r2SCAN meta-GGA gives IrNaKBr<sub>6</sub> in No. 149 a magnon bandwidth of 106 meV. r2SCAN+rVV10 gives TiGaBa<sub>2</sub>S<sub>5</sub> in No. 36 a magnon bandwidth of 52 meV. r2SCAN meta-GGA predicts that Zr2MnB2 in P4/mbm has a magnon bandwidth of 221 meV and a speed of the fastest magnons of 47 km s⁻¹. r2SCAN meta-GGA predicts that BaMg4Mn6O15 in Im-3m has a magnon bandwidth of 157 meV. r2SCAN+U gives cubic Laves phase Ir<sub>2</sub>Eu a magnon bandwidth of 31 meV.